formula  symmetry  system  theory  result
MgGa$_{2}$TeSe$_{3}$  P1, no. 1  (001) facet, terminated by half a layer of Ga, with 2 Se beneath, from the bulk band edges  r2SCAN+rVV10  surface ionization potential 6.56 eV
Y4InSnN2  P-6m2  -  r²SCAN  average imaginary part of the interband relative permittivity (800–2500 nm) 26
NaCoTiO$_{4}$  P-1, no. 2  -  r²SCAN  bulk modulus K 89 GPa
Pt$_{2}$InF$_{8}$  C2/m, no. 12  (010) in-plane biaxial strain of +3%, no out-of-plane cell relaxation  HSE06  average DOS within approximately ±0.4 eV of the Fermi level 0.167 states/eV per atom
BaPbSe$_{2}$  R-3m, no. 166  -  PET-OMat-S (machine-learned potential)  mean atomic volume 33.7 A^3/atom
Ba$_{3}$Co$_{10}$O$_{17}$  R-3m, no. 166  -  r2SCAN+U  arithmetic mean of the phonon frequencies 348 cm-1; Debye temperature from the mean phonon frequency 668 K; largest gap in the phonon spectrum 74 cm-1; ZPVE 64.7 meV per atom; specific heat c$_{v}$ at 298 K 0.456 J/(g K)
YScPt$_{2}$Ga$_{4}$  Amm2, no. 38  -  r²SCAN  unscreened intraband plasma energy 4.26 eV; smallest principal Drude plasma energy ħω_p 3.65 eV; ħω of the lowest plasmon 14.47 eV; fraction of incident sunlight absorbed by an opaque specimen 44 %; VLT (10 nm film) 23 %; bandwidth of hyperbolic dispersion 0.00 eV
MoN$_{2}$ (molybdenum dinitride)  P6$_{3}$/mmc, no. 194  at 5 GPa  PBEsol  mean atomic volume 9.2 A^3/atom